DFT results

We ran r2SCAN with HSE06 band edges on Be on B's site in SrMgB2O5 (space group P21/c) (site 4e at 0.18 0.09 0.43, in the growth that favours it most) and found that its charge-state +1 formation energy (E_F at the VB maximum) is 1.80 eV, its charge-state 0 formation energy (E_F at the VB maximum) is 2.74 eV and its charge-state -1 formation energy (E_F at the VB maximum) is 4.37 eV.
We ran DFT-r2SCAN on Mg3Ni8Sn (space group R3m) and found that its calculated E_g^SOC is 0.00 eV.
When the (010) surface of Sr6Si2O (space group P21/c) (ending in Sr over Sr and Si, from the bulk band edges) is calculated with DFT-HSE06, the CBM depth below vacuum is 1.49 eV.
When Gd-155 Mossbauer data on Gd2HfO5 (space group C2/c) is calculated with DFT-r2SCAN, the δ(Gd) relative to the SmPd3 source is 0.48 mm/s, the quadrupole coupling eQV_zz at the Gd site is -6.88 mm/s, the EFG tensor eigenvalue V_zz for Gd is -15.6 ×10²¹ V/m² and the EFG asymmetry parameter η at the Gd site is 0.69.
When Mg3Pd (space group P63cm) is calculated with DFT-r2SCAN, the EFG tensor eigenvalue V_zz for Pd is -1.73 ×10²¹ V/m², the EFG asymmetry parameter η at the Pd site is 0.60, the absolute value of eQV_zz/h at the palladium nucleus is 27.5 MHz and the max. NQR freq. (Pd) is 7.78 MHz.
When BaIr2Si2 (space group Fddd) is calculated with DFT-r2SCAN, the ε′(633 nm) is 4.9 and the imaginary permittivity ε″ at 633 nm is 7.4.
We ran DFT-r2SCAN on BaRh2AsP (space group I4mm) and found that its EFG tensor eigenvalue V_zz for As is -3.76 ×10²¹ V/m², its EFG asymmetry parameter η at the As site is 0.00, its absolute value of eQV_zz/h at the arsenic nucleus is 28.2 MHz, its max. NQR freq. (As) is 14.1 MHz, its EFG tensor eigenvalue V_zz for P is -2.64 ×10²¹ V/m² and its EFG asymmetry parameter η at the P site is 0.00.
When tetragonal diplatinum silicide is calculated with Eliashberg theory (on r2SCAN's linear response, with PBEsol's spin-orbit correction), the γ (r2SCAN, with SOC correction if any) is 2.25 mJ/(mol K²), the anisotropic Migdal–Eliashberg critical temperature T_c (r²SCAN, SOC-corrected where applicable) is 0.3 K, the total EPC strength is 0.27, the r2SCAN-based isotropic Migdal–Eliashberg critical temperature corrected for spin-orbit interaction where applicable is 0.0 K, the electron–phonon coupling constant times mean square phonon energy (r2SCAN, including any spin–orbit correction) is 117 meV² and the logarithmically averaged phonon energy ħω_log is 11.9 meV.
When NdNi2Si2 (space group I4/mmm) is calculated with DFT-r2SCAN, the Ni–Si nearest-neighbor distance is 2.31 Å and the Nd–Si nearest-neighbor distance is 3.12 Å.
When SnGeO (space group C2/m) is calculated with r2SCAN+rVV10, the density is 6.03 g/cc, the decomposition energy ΔE_d (compound minus competing phases) is 81 meV per atom, the cohesive energy is 4.35 eV per atom and the DOS at the Fermi level is 0.04 per eV per atom.
When Li4CrTaO6 (space group C2) is calculated with r2SCAN+U, the Néel temperature is 5.8 K, the T_ord (mean field) is 7.7 K, the Curie-Weiss temperature θ_CW is 4.2 K, the total magnon bandwidth W_mag is 1.8 meV, the maximum magnon propagation speed is 0.35 km/s and the smallest spin wave velocity is 0.20 km/s.
We ran DFT-HSE06 on Fr2Li2ZnCuPo4 (space group C222) and found that its ΔH_f is -0.70 eV per atom.
When CoPtNiSi3 (space group Pmm2) (+1% biaxial strain in the (100) plane) is calculated with DFT-PBEsol, the DOS near E_F (about ±0.2 eV) is 0.547 states/eV per atom, the elastic strain energy is 0.644 meV per atom and the mean in-plane stress σ_∥ (positive = tensile) is 0.824 GPa.
When CaNi4Bi12 (space group Im-3) is calculated with r2SCAN+rVV10, the elastic shear modulus is 23.8 GPa, the Young's modulus E is 64.3 GPa, the Poisson coefficient is 0.35, the density is 10.4 g/cc, the bulk modulus (K) is 71.1 GPa and the universal anisotropy factor A_U is 0.87.
We ran r2SCAN+rVV10 on Rb2HgTcCl6 (space group C2/m) and found that its energy separation to the next valence band of the same spin is 0.14 eV.
We ran r2SCAN+U on Ag2VF6 (space group P21/c) and found that its EFG tensor eigenvalue V_zz for Ag is 4.53 ×10²¹ V/m², its EFG asymmetry parameter η at the Ag site is 0.75, its EFG tensor eigenvalue V_zz for V is 8.14 ×10²¹ V/m², its EFG asymmetry parameter η at the V site is 0.15, its absolute value of eQV_zz/h at the vanadium nucleus is 10.2 MHz and its max. NQR freq. (V) is 2.19 MHz.